DFT results

At the r2SCAN level, MgCdPd₄Ga₂ intermetallic in #123 shows a unit cell volume (8 atoms) of 122.5 Å³ and a volume per atom of 15.31 Å³.

At the PBE level, RbIO4 in I41/a shows a unit-cell volume of 497.0 Å³ and a number of formula units Z of 4.

According to r2SCAN, La₂O₃Sb₂Ti₂ in #139 has a volume of the unit cell (18 atoms) of 352.4 Å³.

According to r2SCAN, Fe in #191 (remark: doubtful: it relaxed to a cell whose proportions differ from the given one's by over 8%) has a unit cell volume of 37.43 Å³, a number of atoms in the cell of 3 and a volume per atom of 12.48 Å³.